Computed values

We ran PET-OMat-S (machine-learned potential) on Re3Si4 in I4/mmm and found that its conventional cell volume is 186.4 Å³ and its number of atoms in the cell is 14.

When Zr8Cr2FePt in C222 is calculated with MACE-MPA-0 (machine-learned potential), the unit cell volume (Z = 2) is 472.8 Å³ and the volume per atom is 19.70 Å³.

We ran HSE on P₄ON₆ in Pnnm, #58 and found that its unit cell volume is 286.4 Å³ and its number of atoms in the cell is 22.

When lithium hexafluorostannate (Li₂SnF₆) in P3̄1m, #162 is calculated with r²SCAN, the unit cell volume (Z = 1) is 95.62 Å³ and the volume per atom is 10.62 Å³.

We ran r²SCAN on Sc₃Zr in I4/mmm, #139 and found that its cell volume V is 192.9 Å³ and its number of atoms in the cell is 8.

When Mg2Ge3 in Pnnm is calculated with r²SCAN, the conventional cell volume is 207.3 Å³ and the number of formula units Z is 2.

When Ta₂NbMoTe₈ in Imm2, #44 is calculated with vdW-DF3-opt2, the cell volume (24 atoms) is 620.9 Å³.

When HfBC in P6₃/mmc, #194 is calculated with rev-vdW-DF2, the volume of the conventional unit cell is 56.02 Å³ and the number of atoms in the cell is 6.

When Ag2ZnSiS4 in P-3m1 is calculated with PBE+D3(BJ), the cell volume is 150.6 Å³, the number of atoms in the cell is 8 and the volume per atom is 18.82 Å³.

We ran r²SCAN on TlSe-type thallium indium diselenide and found that its conventional cell volume is 461.7 Å³ and its number of atoms in the cell is 16.

We ran GGA-PBE on CsTl₄F₅ in I4/m, #87 and found that its conventional cell volume is 497.6 Å³ and its number of formula units Z is 2.

When LaScAl2O6 in R32 is calculated with GGA-PBE, the cell volume (hexagonal axes, 30 atoms) is 315.7 Å³.

When ordered In₀.₅Al₀.₅Sb in P4/mmm, #123 is calculated with GGA-PBEsol, the unit-cell volume (4 atoms) is 96.97 Å³.

We ran GGA-PBEsol on Au₄Ag₂Bi₃ in C2/m, #12 and found that its conventional cell volume is 386.2 Å³, its number of formula units Z is 2 and its volume per atom is 21.46 Å³.

We ran GGA-PBEsol on MgCu₂SiSe₄ in Pmn2₁, #31 and found that its volume of the unit cell (Z = 2) is 346.2 Å³.

When MgBe₃O₄ in P3m1, #156 is calculated with PBE+D3(BJ), the unit cell volume is 64.59 Å³, the number of formula units Z is 1 and the volume per atom is 8.073 Å³.